First-principles data

Na2AgZrO4 (space group C2/m) was studied in DFT-r2SCAN, where its ρ equals 5.09 g cm⁻³, its energy relative to the most stable decomposition products equals 74 meV atom⁻¹ and its cohesive energy equals 4.83 eV per atom.